Calculated properties

| formula | space group | system | functional | remark | result |
|---|---|---|---|---|---|
| SrMg5Sb4 | P-3m1, #164 | electron transport | HSE06+SOC | - | S (600 K, doping 1e+18 cm⁻³) -583 uV/K; S (600 K, doping 1e+19 cm⁻³) -388 uV/K; S (600 K, doping 1e+20 cm⁻³) -194 uV/K; S (600 K, doping 1e+21 cm⁻³) -37 uV/K |
| Ba2Ca2BiPO | I4mm, #107 | electron transport | HSE06+SOC | - | S (600 K, doping 1e+18 cm⁻³) -291 uV/K; S (600 K, doping 1e+19 cm⁻³) -234 uV/K; S (600 K, doping 1e+20 cm⁻³) -93 uV/K |
| Hg2GeSe4 | I-4 | holes | HSE06+SOC | - | S (600 K, doping 1e+18 cm⁻³) 601 uV/K; S (600 K, doping 1e+19 cm⁻³) 406 uV/K; S (600 K, doping 1e+20 cm⁻³) 228 uV/K; S (600 K, doping 1e+21 cm⁻³) 107 uV/K |
| BeCN2 | I-42d | electrons | r²SCAN+SOC | - | S (600 K, doping 1e+18 cm⁻³) -648 uV/K; S (600 K, doping 1e+19 cm⁻³) -450 uV/K; S (600 K, doping 1e+20 cm⁻³) -259 uV/K; S (600 K, doping 1e+21 cm⁻³) -110 uV/K |
| orthorhombic CuS | Cmcm, #63 | mobile holes (h⁺) | r²SCAN+SOC | The undoped crystal's own electrons and holes change the coefficient by 10 μV/K or more up to 10²¹ per cm³ at 300 K, up to 10²¹ at 600 K and up to 10²¹ at 900 K, and the second set's often at heavier doping and lower temperature too. Those values hang on the overlap, and on giving electrons and holes the same relaxation time. r2SCAN can close a real gap. HSE06 gives these bands no gap | S (600 K, doping 1e+18 cm⁻³) 16 uV/K; S (600 K, doping 1e+19 cm⁻³) 16 uV/K; S (600 K, doping 1e+20 cm⁻³) 16 uV/K; S (600 K, doping 1e+21 cm⁻³) 14 uV/K |
| Y2Cu2O2SeS | P4mm, #99 | mobile holes (h⁺) | HSE06+SOC | - | S (600 K, doping 1e+18 cm⁻³) 680 uV/K; S (600 K, doping 1e+19 cm⁻³) 483 uV/K; S (600 K, doping 1e+20 cm⁻³) 291 uV/K; S (600 K, doping 1e+21 cm⁻³) 124 uV/K |
| Ca2(CN2)F2 | P-3m1, #164 | mobile holes (h⁺) | r²SCAN+SOC | The holes are so heavy that they may hop rather than move in bands, which the calculation assumes | S (600 K, doping 1e+18 cm⁻³) 845 uV/K; S (600 K, doping 1e+19 cm⁻³) 647 uV/K; S (600 K, doping 1e+20 cm⁻³) 448 uV/K; S (600 K, doping 1e+21 cm⁻³) 251 uV/K |
| YScF6 | Fm-3m, #225 | mobile holes (h⁺) | r²SCAN+SOC | - | S (600 K, doping 1e+18 cm⁻³) 880 uV/K; S (600 K, doping 1e+19 cm⁻³) 682 uV/K; S (600 K, doping 1e+20 cm⁻³) 484 uV/K; S (600 K, doping 1e+21 cm⁻³) 285 uV/K |
| YAuO2 | R-3m, #166 | mobile holes (h⁺) | HSE06+SOC | - | S (600 K, doping 1e+18 cm⁻³) 810 uV/K; S (600 K, doping 1e+19 cm⁻³) 612 uV/K; S (600 K, doping 1e+20 cm⁻³) 414 uV/K; S (600 K, doping 1e+21 cm⁻³) 218 uV/K |
| SrZrO3 | Cmcm | holes | HSE06+SOC | - | S (600 K, doping 1e+18 cm⁻³) 785 uV/K; S (600 K, doping 1e+19 cm⁻³) 587 uV/K; S (600 K, doping 1e+20 cm⁻³) 390 uV/K; S (600 K, doping 1e+21 cm⁻³) 207 uV/K |
| Tl2TiO3 | Pnma | electrons | HSE06+SOC | - | S (600 K, doping 1e+18 cm⁻³) -494 uV/K; S (600 K, doping 1e+19 cm⁻³) -301 uV/K; S (600 K, doping 1e+20 cm⁻³) -146 uV/K; S (600 K, doping 1e+21 cm⁻³) -61 uV/K |
| ZrCuSiAs-type LaZnAsO | P4/nmm, #129 | electron transport | r²SCAN+SOC | The undoped crystal's own electrons and holes change the coefficient by 10 μV/K or more up to 10¹⁸ per cm³ at 900 K, and the second set's often at heavier doping and lower temperature too. Those values hang on the gap, and on giving electrons and holes the same relaxation time. r2SCAN usually makes a gap too narrow. HSE06 gives these bands a gap of 1.21 eV | S (600 K, doping 1e+18 cm⁻³) -446 uV/K; S (600 K, doping 1e+19 cm⁻³) -253 uV/K; S (600 K, doping 1e+20 cm⁻³) -96 uV/K |
| LaMg3Bi3 | R-3, #148 | electron transport | HSE06+SOC | - | S (600 K, doping 1e+18 cm⁻³) -158 uV/K; S (600 K, doping 1e+19 cm⁻³) -462 uV/K; S (600 K, doping 1e+20 cm⁻³) -283 uV/K; S (600 K, doping 1e+21 cm⁻³) -90 uV/K |
| MgSnAsP | I2_12_12_1, #24 | electron transport | HSE06+SOC | - | S (600 K, doping 1e+18 cm⁻³) -336 uV/K; S (600 K, doping 1e+19 cm⁻³) -161 uV/K; S (600 K, doping 1e+20 cm⁻³) -117 uV/K |
| TlAlO2 | Fd-3m, #227 | mobile holes (h⁺) | r²SCAN+SOC | - | S (600 K, doping 1e+18 cm⁻³) 820 uV/K; S (600 K, doping 1e+19 cm⁻³) 622 uV/K; S (600 K, doping 1e+20 cm⁻³) 424 uV/K; S (600 K, doping 1e+21 cm⁻³) 225 uV/K |
| Ag2InGaTe4 | I-42m, #121 | electron transport | r²SCAN+SOC | The undoped crystal's own electrons and holes change the coefficient by 10 μV/K or more up to 10¹⁹ per cm³ at 600 K and up to 10¹⁹ at 900 K, and the second set's often at heavier doping and lower temperature too. Those values hang on the gap, and on giving electrons and holes the same relaxation time. r2SCAN usually makes a gap too narrow. HSE06 gives these bands a gap of 0.43 eV | S (600 K, doping 1e+18 cm⁻³) -136 uV/K; S (600 K, doping 1e+19 cm⁻³) -175 uV/K; S (600 K, doping 1e+20 cm⁻³) -101 uV/K |
| Y(NH3)(BH4)3 | Cmc21 | holes | HSE06+SOC | - | S (600 K, doping 1e+18 cm⁻³) 748 uV/K; S (600 K, doping 1e+19 cm⁻³) 550 uV/K; S (600 K, doping 1e+20 cm⁻³) 353 uV/K; S (600 K, doping 1e+21 cm⁻³) 167 uV/K |
| Sr3BiAs | Pmmn | holes | HSE06+SOC | - | S (600 K, doping 1e+18 cm⁻³) 556 uV/K; S (600 K, doping 1e+19 cm⁻³) 359 uV/K; S (600 K, doping 1e+20 cm⁻³) 172 uV/K; S (600 K, doping 1e+21 cm⁻³) 82 uV/K |
| Cd(N2H5)2(SO4)2 | P-1, #2 | mobile holes (h⁺) | r²SCAN+SOC | - | S (600 K, doping 1e+18 cm⁻³) 758 uV/K; S (600 K, doping 1e+19 cm⁻³) 560 uV/K; S (600 K, doping 1e+20 cm⁻³) 362 uV/K; S (600 K, doping 1e+21 cm⁻³) 170 uV/K |
| chalcopyrite CuBSe2 | - | electron transport | r²SCAN+SOC | - | S (600 K, doping 1e+18 cm⁻³) -527 uV/K; S (600 K, doping 1e+19 cm⁻³) -334 uV/K; S (600 K, doping 1e+20 cm⁻³) -185 uV/K; S (600 K, doping 1e+21 cm⁻³) -86 uV/K |
| LaHO | P4/nmm | holes | r²SCAN+SOC | - | S (600 K, doping 1e+18 cm⁻³) 591 uV/K; S (600 K, doping 1e+19 cm⁻³) 394 uV/K; S (600 K, doping 1e+20 cm⁻³) 206 uV/K |
| K2AgNbS4 | Fddd | electrons | r²SCAN+SOC | - | S (600 K, doping 1e+18 cm⁻³) -751 uV/K; S (600 K, doping 1e+19 cm⁻³) -552 uV/K; S (600 K, doping 1e+20 cm⁻³) -354 uV/K; S (600 K, doping 1e+21 cm⁻³) -156 uV/K |
| ordered Hf0.5Ti0.5O2 | I4_1/a, #88 | electron transport | r²SCAN+SOC | - | S (600 K, doping 1e+18 cm⁻³) -815 uV/K; S (600 K, doping 1e+19 cm⁻³) -616 uV/K; S (600 K, doping 1e+20 cm⁻³) -418 uV/K; S (600 K, doping 1e+21 cm⁻³) -222 uV/K |
| BaTaVO6 | P3, #143 | mobile holes (h⁺) | r²SCAN+SOC | - | S (600 K, doping 1e+18 cm⁻³) 776 uV/K; S (600 K, doping 1e+19 cm⁻³) 578 uV/K; S (600 K, doping 1e+20 cm⁻³) 383 uV/K; S (600 K, doping 1e+21 cm⁻³) 208 uV/K |
| YAgMo2O8 | C2/m, #12 | electron transport | r²SCAN+SOC | - | S (600 K, doping 1e+18 cm⁻³) -745 uV/K; S (600 K, doping 1e+19 cm⁻³) -547 uV/K; S (600 K, doping 1e+20 cm⁻³) -350 uV/K; S (600 K, doping 1e+21 cm⁻³) -159 uV/K |
| Rb2SiAs2 | Ibam, #72 | mobile holes (h⁺) | HSE06+SOC | - | S (600 K, doping 1e+18 cm⁻³) 611 uV/K; S (600 K, doping 1e+19 cm⁻³) 414 uV/K; S (600 K, doping 1e+20 cm⁻³) 226 uV/K; S (600 K, doping 1e+21 cm⁻³) 80 uV/K |
| Au2O3 | Fdd2, #43 | electron transport | r²SCAN+SOC | The undoped crystal's own electrons and holes change the coefficient by 10 μV/K or more up to 10¹⁸ per cm³ at 900 K, and the second set's often at heavier doping and lower temperature too. Those values hang on the gap, and on giving electrons and holes the same relaxation time. r2SCAN usually makes a gap too narrow. HSE06 gives these bands a gap of 2.47 eV | S (600 K, doping 1e+18 cm⁻³) -680 uV/K; S (600 K, doping 1e+19 cm⁻³) -483 uV/K; S (600 K, doping 1e+20 cm⁻³) -290 uV/K; S (600 K, doping 1e+21 cm⁻³) -124 uV/K |
| 2H-Ge0.5Si0.5 | - | mobile holes (h⁺) | r²SCAN+SOC | The undoped crystal's own electrons and holes change the coefficient by 10 μV/K or more up to 10¹⁸ per cm³ at 600 K and up to 10¹⁹ at 900 K, and the second set's often at heavier doping and lower temperature too. Those values, of which some even have their sign reversed, hang on the gap, and on giving electrons and holes the same relaxation time. r2SCAN usually makes a gap too narrow. HSE06 gives these bands a gap of 0.91 eV | S (600 K, doping 1e+18 cm⁻³) 426 uV/K; S (600 K, doping 1e+19 cm⁻³) 293 uV/K; S (600 K, doping 1e+20 cm⁻³) 137 uV/K |
| BaMg2Sn2 | P4/nmm, #129 | mobile holes (h⁺) | r²SCAN+SOC | The undoped crystal's own electrons and holes change the coefficient by 10 μV/K or more up to 10²¹ per cm³ at 300 K, up to 10²¹ at 600 K and up to 10²¹ at 900 K, and the second set's often at heavier doping and lower temperature too. Those values, of which some even have their sign reversed, hang on the overlap, and on giving electrons and holes the same relaxation time. r2SCAN can close a real gap. HSE06 gives these bands no gap | S (600 K, doping 1e+20 cm⁻³) 2 uV/K; S (600 K, doping 1e+21 cm⁻³) -15 uV/K |
| marcasite-type RuSb2 | Pnnm | electrons | HSE06+SOC | - | S (600 K, doping 1e+18 cm⁻³) -327 uV/K; S (600 K, doping 1e+19 cm⁻³) -399 uV/K; S (600 K, doping 1e+20 cm⁻³) -214 uV/K; S (600 K, doping 1e+21 cm⁻³) -72 uV/K |
| SrGe2O5 | C2/c, #15 | electron transport | r²SCAN+SOC | - | S (600 K, doping 1e+18 cm⁻³) -449 uV/K; S (600 K, doping 1e+19 cm⁻³) -256 uV/K; S (600 K, doping 1e+20 cm⁻³) -95 uV/K |
| Ba2SrCa3Te6 | C2/m | holes | r²SCAN+SOC | - | S (600 K, doping 1e+18 cm⁻³) 552 uV/K; S (600 K, doping 1e+19 cm⁻³) 356 uV/K; S (600 K, doping 1e+20 cm⁻³) 175 uV/K; S (600 K, doping 1e+21 cm⁻³) 51 uV/K |